compound  symmetry  method  remark  result
orthorhombic Nb$_2$Ru$_3$V$_3$  Cmmm  DFT (PBEsol)  -  volume of the conventional unit cell 227.4 Å³; number of atoms in the cell 16; volume per atom 14.21 Å³
trigonal Cu$_5$NiRh$_4$  P3m1  PET-OMat-S (machine-learned potential)  -  volume of the conventional unit cell 128.7 Å³; number of atoms in the cell 10
orthorhombic AsGaIn$_3$N$_3$  Amm2  GFN1-xTB (tight binding)  -  volume of the conventional unit cell (Z = 2) 289.7 Å³; volume per atom 18.11 Å³
Heusler Co2MnTi  Fm-3m  DFT (PBE)  -  volume of the conventional unit cell (16 atoms) 199.0 Å³
orthorhombic AsGa$_5$Sb$_2$Se$_3$  Pmm2  DFT (PBEsol)  -  volume of the conventional unit cell 291.5 Å³; number of atoms in the cell 11
rhombohedral Fe$_3$Sn$_4$V$_3$  R3m  r2SCAN meta-GGA  -  volume of the conventional unit cell (hexagonal axes, Z = 3) 509.4 Å³
monoclinic Pb$_2$Se$_9$SnSr$_6$  Cm  r2SCAN+rVV10  -  volume of the conventional unit cell (36 atoms) 1074 Å³
orthorhombic NaO (disodium peroxide)  Immm  r2SCAN+D3(BJ)  -  volume of the conventional unit cell (8 atoms) 102.2 Å³; volume per atom 12.78 Å³
trigonal Cu$_2$Ga$_2$S$_3$Te  P3m1  rVV10  -  volume of the conventional unit cell (8 atoms) 175.0 Å³
monoclinic Ca$_4$S$_5$Sr  C2/m  HSE06 hybrid DFT  -  volume of the conventional unit cell (20 atoms) 479.9 Å³
SnReS<sub>4</sub>  P2/m, No. 10  r2SCAN+rVV10  -  volume of the conventional unit cell (Z = 1) 121.7 Å³
monoclinic AgAuPt$_2$  P2/m  MACE-MPA-0 (machine-learned potential)  -  volume of the conventional unit cell (4 atoms) 66.12 Å³
rhombohedral BaCu$_4$P$_2$  R$\bar{3}$m  r2SCAN meta-GGA  -  volume of the conventional unit cell (hexagonal axes) 348.6 Å³; number of formula units Z 3; volume per atom 16.60 Å³
tetragonal Dy$_2$Ge$_2$Mg  P4/mbm  DFT (PBE)  -  volume of the conventional unit cell 224.5 Å³; number of formula units Z 2; volume per atom 22.45 Å³
rhombohedral GaO$_6$Sc$_3$  R$\bar{3}$  r2SCANh  -  volume of the conventional unit cell (hexagonal axes) 677.4 Å³; number of atoms in the cell 60
cubic Cd$_3$O$_4$Sr  Pm$\bar{3}$m  HSE06 hybrid DFT  -  volume of the conventional unit cell 111.9 Å³; number of formula units Z 1; volume per atom 13.99 Å³
rhombohedral CaGd$_2$S$_2$Te$_2$  R$\bar{3}$m  r2SCAN+D3  -  volume of the conventional unit cell (hexagonal axes, Z = 3) 592.4 Å³
orthorhombic Sb$_3$SnZr$_5$  Amm2  r2SCAN meta-GGA  -  volume of the conventional unit cell (36 atoms) 801.7 Å³; volume per atom 22.27 Å³
wurtzite CoO  P63mc  r2SCAN+U+rVV10  -  volume of the conventional unit cell (4 atoms) 47.28 Å³
rhombohedral NiO$_6$Pb$_2$Pt  R3  DFT (PBEsol)  doubtful  volume of the conventional unit cell (hexagonal axes, Z = 3) 359.6 Å³
cubic SiV  P2$_1$3  r2SCAN meta-GGA  -  volume of the conventional unit cell 104.6 Å³; number of atoms in the cell 8
tetragonal Ba$_2$O$_6$RuSn  P4/mmm  DFT (PBEsol)  -  volume of the conventional unit cell 133.5 Å³; number of atoms in the cell 10; volume per atom 13.35 Å³
orthorhombic BeCdHgS$_3$  Imm2  MACE-MPA-0 (machine-learned potential)  -  volume of the conventional unit cell (Z = 2) 262.9 Å³
tetragonal HgSe$_2$Ta$_{14}$Te$_2$  P$\bar{4}$m2  r2SCAN+rVV10  -  volume of the conventional unit cell (Z = 1) 401.8 Å³